Calculated properties

formula, space group, system, method, result, experiment
rock-salt SrSe, Fm-3m, -, r2SCAN and r2SCAN+rVV10, "ω_LO,max 206 cm⁻¹", zone-centre LO phonon 201 cm⁻¹
tetragonal Ca₂Sr₂Sb₂O, I4/mmm, "temperature: 300, mass of: Sb, mass: 248.0", "Boltzmann equation in r2SCAN, with Sb's mass set to 248", "off-diagonal share of the phonon thermal conductivity at 300 K from r2SCAN Boltzmann transport with one atomic species assigned a different mass 3.46 %; four-phonon contribution to the total scattering rate of heat-carrying phonons at 300 K with one element's mass modified (BTE, r2SCAN) 11.9 %; Λ_50 at 300 K (phonon BTE, r2SCAN, mass of one element changed) 31.7 nm; lattice thermal conductivity along the a axis at 300 K from the Boltzmann transport equation in r2SCAN with the atomic mass of one element changed 3.87 W/m·K; κ_L along b at 300 K (r2SCAN, phonon BTE, modified mass for one element) 3.87 W/m·K; lattice thermal conductivity along the c axis at 300 K (BTE, r2SCAN, one element's mass modified) 1.70 W/m·K", -